formula & space group & functional & formation energy per atom [eV/atom] \\
\hline
MnNi & P4/mmm, No. 123 & OFR2 & -0.20 \\
RbSc(SeO3)2 & P63mc, No. 186 & LDA & -2.02 \\